Computed values

DFT (r2SCAN) predicts that Lu1 Po1 Rh1 (F-43m) has an electrons per atom (filled shells, Lu 5d) of 2.1, a band centre from the Fermi level (filled shells, Lu 5d) of -2.96 eV, an electrons per atom (filled shells, Lu 4f) of 14, a band centre from the Fermi level (filled shells, Lu 4f) of -5.26 eV, an electrons per atom (filled shells, Rh 4d) of 8.6 and a band centre from the Fermi level (filled shells, Rh 4d) of -2.49 eV.

r²SCAN+U+rVV10 predicts that Cl5 Cu1 Te1 (C2) has a shear modulus of 10 GPa and a Young's modulus of 25 GPa.